Calculated properties

PtScF6 in P-1 / r²SCAN / modulus of elasticity in shear: 20.2 GPa / Young's modulus (Y): 47.5 GPa / Poisson ratio (ν): 0.17 / ρ: 5.31 g/cm3 / bulk modulus: 20.2 GPa / A_U: 6.6
MgZn2-type Re2Sc / r²SCAN / formation energy from the elements: -0.38 eV per atom
InKRb2Cl4 in P2/m, monoclinic / r²SCAN / r²SCAN energy gap without spin-orbit interaction: 3.58 eV
TlK3Cs2Br6 in C2/m, monoclinic / HSE06 / computed min. direct gap: 4.84 eV / computed band gap with SOC: 4.48 eV / computed minimum direct band gap with spin-orbit coupling: 4.48 eV
Ti2IrPd in P4/mmm / r²SCAN / modulus of elasticity in shear: 77.7 GPa / Young's modulus (Y): 206 GPa / Poisson ratio (ν): 0.33 / ρ: 10.8 g/cm3 / bulk modulus: 197 GPa / A_U: 0.38
Ag2CrV2S6 in C2/m / r²SCAN / pressure derivative of the band gap: 9.8 meV/GPa / computed dE_g/d ln V: -0.56 eV / computed dE_g^dir/d ln V: -0.44 eV / slope of ln(magnetic moment) vs. ln(volume): 0.50 / bulk modulus: 56.8 GPa
ordered AlSb0.125As0.875 in F-43m, cubic / r²SCAN / specific heat capacity at room temperature: 0.411 J g⁻¹ K⁻¹
Tl2Rb3I5 in C2/m, monoclinic, Te substituting for I (TeI), 2c position, (x, y, z) = (0, 0, 0.5) / r2SCAN+rVV10 with HSE06 band edges / number of singly occupied orbitals in the 0 charge state: 1 / number of singly occupied orbitals in the -1 charge state: 0.00
PdNi5 in P4/mmm, tetragonal, FM ordering / LDA / net magnetization: 0.54 Bohr magnetons per atom
Mn2CSb in P6_3/mmc, hexagonal / LAK / density of states within about 0.2 eV of the Fermi energy: 0.521 states/eV per atom / spin polarization around the Fermi energy: -8.67 % / largest single-site spin moment (m_max): 2.970 μB
Sc5Ge2As in I4/mcm / r²SCAN / μ_0M: 0.16 T / spin polarization at the Fermi level: 67 %
ordered CsLi2P0.5Sb0.5 in Pmm2, orthorhombic / PBEsol (remark: doubtful) / mean high-frequency relative permittivity: 6.427 / isotropically averaged refractive index n(λ → ∞): 2.535
ordered Hf0.5Zr0.5O2 in Pc, monoclinic, F–Si complex (FO–SiHf), ordered alloy structure / PBE0 (remark: some electrons of F_O–Si_Hf(-3) may be the host's own; some electrons of Si_Hf(-2) may be the host's own) / complex binding energy for F_O[1-] + Si_Hf[2-] → (F_O–Si_Hf)[3-] (energy released on pairing): 0.76 eV
C8H8BrNSe2 in P2_1, monoclinic, 2 GPa / SOGGA11 / effective mass of electrons: 2.28 mₑ
In(101) on Mo2C(111) (ζ-Fe2N structure) / r2SCAN+rVV10 / work of separation (WoS): 2.46 J m⁻² / interfacial work of adhesion (bounded above by 2γ of the metal): 1.03 J m⁻² / wetting angle θ: 0 deg / interfacial spacing d: 1.42 angstrom
Ca2BiVO6 in Cmc21 / r²SCAN / largest squared electromechanical coupling factor for thickness-shear vibration: 0.9 % / maximum effective transverse piezoelectric stress constant of a clamped thin film: 0.49 C/m² / max. energy harvesting FoM: 1.8 GPa